First-principles data

AlInSc₄ (P6̄m2, hexagonal) | DFT (LDA) | frequency of the lowest Γ-point optical mode (negative values denote imaginary frequencies) 77.85 cm^-1